Computed values

[PET-OMat-S (machine-learned potential)] CdHg3S3Te (Pmn21): shear modulus (VRH average) = 14.65 GPa, modulus of elasticity (Hill average) = 39.62 GPa, highest Gamma-point phonon wavenumber of the calculated cell = 255.2 cm^-1, alloy formation enthalpy from the Pmn21 parent compounds Hg₄S₃Te and Cd₄S₃Te = 2.517 meV per atom, VRH Poisson's ratio = 0.352, polycrystalline longitudinal sound velocity = 3.095 km/s
[PET-OMAD-S (machine-learned potential)] KLi₂LaBi₂ (#164): shear modulus (VRH average) = 15.59 GPa, modulus of elasticity (Hill average) = 36.67 GPa, c11 = 52.57 GPa, c12 = 2.25 GPa, c13 = 10.59 GPa, c33 = 24.19 GPa
[PET-OMat-S (machine-learned potential)] Ag₆CdIn (#123): shear modulus (VRH average) = 19.46 GPa, modulus of elasticity (Hill average) = 54.12 GPa, c11 = 91.51 GPa, c12 = 76.91 GPa, c13 = 77.64 GPa, c33 = 91.78 GPa
[PET-MAD-S 1.6 (machine-learned potential)] HfIr₂Cu (#123): shear modulus (VRH average) = 89.60 GPa, modulus of elasticity (Hill average) = 238.6 GPa, c11 = 301.6 GPa, c12 = 181.9 GPa, c13 = 208.2 GPa, c33 = 332.5 GPa
[PET-MAD-S 1.6 (machine-learned potential)] YPdAuAg (I-4m2): shear modulus (VRH average) = 28.69 GPa, modulus of elasticity (Hill average) = 78.52 GPa, c11 = 124.5 GPa, c12 = 74.40 GPa, c13 = 92.40 GPa, c33 = 139.0 GPa
[PET-OMat-S (machine-learned potential)] Cu₂ThSb₂ (#164): shear modulus (VRH average) = 23.30 GPa, modulus of elasticity (Hill average) = 63.48 GPa, c11 = 150.3 GPa, c12 = 59.45 GPa, c13 = 42.95 GPa, c33 = 112.2 GPa
[r2SCAN] Mg3La (Fm-3m): shear modulus (VRH average) = 28.51 GPa, modulus of elasticity (Hill average) = 68.74 GPa, c11 = 63.71 GPa, c12 = 26.47 GPa, c44 = 37.94 GPa, VRH Poisson's ratio = 0.205
[rVV10] SnGe₂As₃ (#8): shear modulus (VRH average) = 21.83 GPa, modulus of elasticity (Hill average) = 54.28 GPa, highest Gamma-point phonon wavenumber of the calculated cell = 259.8 cm^-1, alloy formation enthalpy from the C2/m parent compounds GeAs and SnAs = 13.49 meV per atom, VRH Poisson's ratio = 0.243
[PBEsol] HfTi2SnC4 (P3m1): shear modulus (VRH average) = 50.95 GPa, modulus of elasticity (Hill average) = 137.6 GPa, c11 = 247.5 GPa, c12 = 148.7 GPa, c13 = 117.8 GPa
[SevenNet-l3i5 (machine-learned potential)] RuTaO₄ (#109): shear modulus (VRH average) = 72.10 GPa, modulus of elasticity (Hill average) = 196.5 GPa, c11 = 459.2 GPa, c12 = 86.06 GPa, c13 = 188.4 GPa, c33 = 312.9 GPa
[MACE-MPA-0 (machine-learned potential)] Ta₂WFe (#123): shear modulus (VRH average) = 99.10 GPa, modulus of elasticity (Hill average) = 266.1 GPa, c11 = 464.1 GPa, c12 = 188.1 GPa, c13 = 194.8 GPa, c33 = 454.1 GPa
[PET-OMAD-S (machine-learned potential)] W₂Nb₃C₅ (#166): shear modulus (VRH average) = 132.2 GPa, modulus of elasticity (Hill average) = 346.2 GPa, c11 = 471.5 GPa, c12 = 201.6 GPa, c13 = 237.5 GPa, c33 = 430.6 GPa